First-principles data

r²SCAN+rVV10 shifted to the HSE06 gap predicts that monoclinic Sr₂SnBiP (space group P2₁/m) has a static refractive index n(0) of 3.40, a high-frequency dielectric constant ε∞ of 11.6, an index of refraction at 589 nm of 4.32, a static electronic birefringence of 0.741, a birefringence at 589 nm of 1.252 and a direct optical absorption onset E_onset at 1 μm⁻¹ of 1.03 eV.

r²SCAN+rVV10 shifted to the HSE06 gap gives monoclinic Cs₄GaBr₇ (space group C2) a static refractive index n(0) of 1.72, a high-frequency dielectric constant ε∞ of 2.95, an index of refraction at 589 nm of 1.75, a static electronic birefringence of 0.013, a birefringence at 589 nm of 0.015 and an Abbe number Vd of 29.

r²SCAN+U+rVV10 shifted to the HSE06 gap gives monoclinic Mn₅SnBr₁₂ (space group C2/m) a static refractive index n(0) of 2.03, a high-frequency dielectric constant ε∞ of 4.13, an index of refraction at 589 nm of 2.10, a static electronic birefringence of 0.063, a birefringence at 589 nm of 0.073 and an Abbe number Vd of 21.

r²SCAN+rVV10 shifted to the HSE06 gap gives Ca3LaBi3 (space group P213) a static refractive index n(0) of 3.66, a high-frequency dielectric constant ε∞ of 13.4, an index of refraction at 589 nm of 4.18, a direct optical absorption onset E_onset at 1 μm⁻¹ of 1.13 eV, a computed absorption onset relative to the band gap of 0.07 eV and a direct optical absorption onset E_onset at 10 μm⁻¹ of 1.57 eV.

r²SCAN+U shifted to the HSE06 gap gives Na4GaCr3O8 (space group R-3m) a static refractive index n(0) of 1.89, a high-frequency dielectric constant ε∞ of 3.59, an index of refraction at 589 nm of 1.93, a static electronic birefringence of 0.130, a birefringence at 589 nm of 0.142 and an Abbe number Vd of 38.

r²SCAN shifted to the HSE06 gap gives rhombohedral CaZn₂TeO₆ (space group R3) a static refractive index n(0) of 1.89, a high-frequency dielectric constant ε∞ of 3.57, an index of refraction at 589 nm of 1.92, a static electronic birefringence of 0.026, a birefringence at 589 nm of 0.027 and an Abbe number Vd of 40.

r²SCAN+rVV10 shifted to the HSE06 gap predicts that monoclinic C₁₀H₁₂La₂O₁₆ (space group P2₁/c) has a static refractive index n(0) of 1.65, a high-frequency dielectric constant ε∞ of 2.73, an index of refraction at 589 nm of 1.67, a static electronic birefringence of 0.118, a birefringence at 589 nm of 0.124 and an Abbe number Vd of 55.

r²SCAN shifted to the HSE06 gap predicts that LiMg4Fe2H13 (space group P63/mmc) has a static refractive index n(0) of 1.97, a high-frequency dielectric constant ε∞ of 3.88, an index of refraction at 589 nm of 2.01, a static electronic birefringence of 0.048, a birefringence at 589 nm of 0.052 and an Abbe number Vd of 35.

r²SCAN shifted to the HSE06 gap gives tetragonal Cs₃Pb₂F₇ (space group I4/mmm) a static refractive index n(0) of 1.65, a high-frequency dielectric constant ε∞ of 2.72, an index of refraction at 589 nm of 1.68, a static electronic birefringence of 0.004, a birefringence at 589 nm of 0.008 and an Abbe number Vd of 29.

r²SCAN+rVV10 shifted to the HSE06 gap gives tetragonal K₂GeBr₂Cl₂ (space group I4/mmm) a static refractive index n(0) of 2.07, a high-frequency dielectric constant ε∞ of 4.30, an index of refraction at 589 nm of 2.39, a static electronic birefringence of 0.186, a birefringence at 589 nm of 0.537 and a direct optical absorption onset E_onset at 1 μm⁻¹ of 1.93 eV.

r²SCAN shifted to the HSE06 gap gives rhombohedral CaBeAsH (space group R3̄m) a static refractive index n(0) of 2.64, a high-frequency dielectric constant ε∞ of 6.97, an index of refraction at 589 nm of 2.88, a static electronic birefringence of 0.078, a birefringence at 589 nm of 0.113 and a direct optical absorption onset E_onset at 1 μm⁻¹ of 2.82 eV.

r²SCAN shifted to the HSE06 gap predicts that tetragonal Ba₃Lu₂O₅Te (space group P4/mmm) has a static refractive index n(0) of 2.15, a high-frequency dielectric constant ε∞ of 4.64, an index of refraction at 589 nm of 2.24, a static electronic birefringence of 0.053, a birefringence at 589 nm of 0.062 and an Abbe number Vd of 19.

r²SCAN+rVV10 shifted to the HSE06 gap predicts that C7H6S5 (space group P-1) has a static refractive index n(0) of 2.15, a high-frequency dielectric constant ε∞ of 4.61, an index of refraction at 589 nm of 2.60, a static electronic birefringence of 0.667, a birefringence at 589 nm of 1.028 and a direct optical absorption onset E_onset at 1 μm⁻¹ of 2.23 eV.

r²SCAN shifted to the HSE06 gap gives monoclinic RbGd(SO₄)₂·H₂O (space group P2₁/c) a static refractive index n(0) of 1.56, a high-frequency dielectric constant ε∞ of 2.44, an index of refraction at 589 nm of 1.57, a static electronic birefringence of 0.019, a birefringence at 589 nm of 0.019 and an Abbe number Vd of 96.

r²SCAN shifted to the HSE06 gap gives cubic double perovskite Sr₂ScTaO₆ a static refractive index n(0) of 2.00, a high-frequency dielectric constant ε∞ of 3.99, an index of refraction at 589 nm of 2.04, an Abbe number Vd of 35, a direct optical absorption onset E_onset at 1 μm⁻¹ of 5.16 eV and a computed absorption onset relative to the band gap of 0.38 eV.

r²SCAN shifted to the HSE06 gap gives TiCrRuAl (space group F-43m) a static refractive index n(0) of 5.14, a high-frequency dielectric constant ε∞ of 26.4, an index of refraction at 589 nm of 4.98, a direct optical absorption onset E_onset at 1 μm⁻¹ of 0.69 eV, a computed absorption onset relative to the band gap of 0.03 eV and a direct optical absorption onset E_onset at 10 μm⁻¹ of 1.38 eV.

r²SCAN+U shifted to the HSE06 gap predicts that monoclinic Mg₃FeO₄ (space group P2₁/m) has a static refractive index n(0) of 1.82, a high-frequency dielectric constant ε∞ of 3.31, an index of refraction at 589 nm of 1.85, a static electronic birefringence of 0.015, a birefringence at 589 nm of 0.017 and an Abbe number Vd of 38.

r²SCAN+rVV10 shifted to the HSE06 gap predicts that orthorhombic cadmium monosulfide (CdS) (space group Pmmn) has a static refractive index n(0) of 2.24, a high-frequency dielectric constant ε∞ of 5.01, an index of refraction at 589 nm of 2.43, a static electronic birefringence of 0.092, a birefringence at 589 nm of 0.094 and a direct optical absorption onset E_onset at 1 μm⁻¹ of 2.30 eV. When CdS (P63mc) is measured, the refractive index is 2.44 (single crystal, at 633 nm, light polarisation listed as parallel, [100] acoustic wave) and the size of the birefringence is 0.018 (single crystal, at 650 nm). When CdS (wurtzite, P63mc) is measured, the electronic permittivity is 5.31.

r²SCAN shifted to the HSE06 gap predicts that β-Ca2SiO4 (space group P21/c) has a static refractive index n(0) of 1.73, a high-frequency dielectric constant ε∞ of 2.99, an index of refraction at 589 nm of 1.75, a static electronic birefringence of 0.019, a birefringence at 589 nm of 0.020 and an Abbe number Vd of 60. In experiments on Ca2SiO4 (P21/c), the refractive index is 1.715 (β (larnite), at 589 nm) and the size of the birefringence is 0.023 (larnite, at 589 nm).

r²SCAN+rVV10 shifted to the HSE06 gap predicts that orthorhombic RbY₂AgS₄ (space group Cmcm) has a static refractive index n(0) of 2.35, a high-frequency dielectric constant ε∞ of 5.50, an index of refraction at 589 nm of 2.48, a static electronic birefringence of 0.080, a birefringence at 589 nm of 0.100 and a direct optical absorption onset E_onset at 1 μm⁻¹ of 2.62 eV.

r²SCAN+U+rVV10 shifted to the HSE06 gap gives rhombohedral Na₂TlMnCl₆ (space group R3) a static refractive index n(0) of 1.98, a high-frequency dielectric constant ε∞ of 3.91, an index of refraction at 589 nm of 2.08, a static electronic birefringence of 0.094, a birefringence at 589 nm of 0.052 and a direct optical absorption onset E_onset at 1 μm⁻¹ of 1.31 eV.

r²SCAN+rVV10 shifted to the HSE06 gap predicts that orthorhombic RbKAs₃ (space group Fmmm) has a static refractive index n(0) of 2.86, a high-frequency dielectric constant ε∞ of 8.17, a static electronic birefringence of 1.160, a birefringence at 589 nm of 1.760 and a direct optical absorption onset E_onset at 1 μm⁻¹ of 0.86 eV.

r²SCAN+rVV10 shifted to the HSE06 gap gives trigonal Y₂HgI₆ (space group P3̄1m) a static refractive index n(0) of 2.04, a high-frequency dielectric constant ε∞ of 4.16, an index of refraction at 589 nm of 2.16, a static electronic birefringence of 0.004, a birefringence at 589 nm of 0.017 and a direct optical absorption onset E_onset at 1 μm⁻¹ of 2.95 eV.

r²SCAN+rVV10 shifted to the HSE06 gap predicts that monoclinic C₆H₆BrN₅ (space group P2₁) has a static refractive index n(0) of 1.82, a high-frequency dielectric constant ε∞ of 3.31, an index of refraction at 589 nm of 1.88, a static electronic birefringence of 0.308, a birefringence at 589 nm of 0.346 and an Abbe number Vd of 17.

r²SCAN+rVV10 shifted to the HSE06 gap predicts that C15H14N2O3 (space group C2/c) has a static refractive index n(0) of 1.76, a high-frequency dielectric constant ε∞ of 3.08, an index of refraction at 589 nm of 1.81, a static electronic birefringence of 0.335, a birefringence at 589 nm of 0.383 and an Abbe number Vd of 20.

r²SCAN shifted to the HSE06 gap predicts that monoclinic SrCu₂(SeO₃)₂Cl₂ (space group P2₁) has a static refractive index n(0) of 1.87, a high-frequency dielectric constant ε∞ of 3.51, an index of refraction at 589 nm of 1.92, a static electronic birefringence of 0.038, a birefringence at 589 nm of 0.042 and an Abbe number Vd of 26.

r²SCAN shifted to the HSE06 gap gives ErMgInS4 (space group Imma) a static refractive index n(0) of 2.36, a high-frequency dielectric constant ε∞ of 5.55, an index of refraction at 589 nm of 2.49, a static electronic birefringence of 0.048, a birefringence at 589 nm of 0.042 and a direct optical absorption onset E_onset at 1 μm⁻¹ of 1.82 eV.

r²SCAN+rVV10 shifted to the HSE06 gap predicts that CaAl6(SO4)4(OH)12 (space group R-3m) has a static refractive index n(0) of 1.60, a high-frequency dielectric constant ε∞ of 2.55, an index of refraction at 589 nm of 1.61, a static electronic birefringence of 0.007, a birefringence at 589 nm of 0.008 and an Abbe number Vd of 94.

r²SCAN+rVV10 shifted to the HSE06 gap gives tetragonal Tl₂PtBr₂Cl₄ (space group I4/mmm) a static refractive index n(0) of 2.24, a high-frequency dielectric constant ε∞ of 5.02, an index of refraction at 589 nm of 2.38, a static electronic birefringence of 0.085, a birefringence at 589 nm of 0.140 and a direct optical absorption onset E_onset at 1 μm⁻¹ of 3.02 eV.

r²SCAN shifted to the HSE06 gap gives orthorhombic potassium lutetium double molybdate (KLuMo₂O₈) (space group Pbcn) a static refractive index n(0) of 1.96, a high-frequency dielectric constant ε∞ of 3.85, an index of refraction at 589 nm of 2.01, a static electronic birefringence of 0.018, a birefringence at 589 nm of 0.016 and an Abbe number Vd of 29.

r²SCAN shifted to the HSE06 gap gives tetragonal BaSr₂AlO₄F (space group I4/mcm) a static refractive index n(0) of 1.78, a high-frequency dielectric constant ε∞ of 3.16, an index of refraction at 589 nm of 1.80, a static electronic birefringence of 0.016, a birefringence at 589 nm of 0.018 and an Abbe number Vd of 53.

r²SCAN shifted to the HSE06 gap predicts that orthorhombic KSrZnF₆ (space group Imma) has a static refractive index n(0) of 1.73, a high-frequency dielectric constant ε∞ of 2.98, an index of refraction at 589 nm of 2.32, a static electronic birefringence of 0.480, a birefringence at 589 nm of 1.260 and a direct optical absorption onset E_onset at 1 μm⁻¹ of 2.04 eV.